Calculated properties

WMo3S4Se2Te2 (P3m1) by PBEsol+DMFT => electronic specific-heat coefficient γ 1.15 mJ/(mol K²)
HfZr2CoNi2Al3 (Amm2), -2% biaxial strain parallel to (001) by PBEsol+DMFT => electronic specific-heat coefficient γ 16.803 mJ/(mol K²)
ScHfCoCu (F-43m) by r²SCAN => energy above the convex hull 90 meV/atom, cohesive energy 5.00 eV/atom, total DOS at the Fermi energy 0.52 per eV per atom, band value of the electronic specific heat coefficient 4.92 mJ/(mol K²), theoretical density 8.86 g cm⁻³, ΔH_f (incl. SOC) -0.255 eV/atom
Ba3Sr2CaTe6 (C2/m) by r2SCAN+rVV10 => phonon entropy S_ph(50 K) 103 J/(mol K), phonon entropy S_ph(100 K) 254 J/(mol K), phonon entropy S_ph(200 K) 444 J/(mol K), phonon entropy S_ph(298 K) 560 J/(mol K), phonon entropy S_ph(600 K) 768 J/(mol K), phonon entropy S_ph(1000 K) 920 J/(mol K)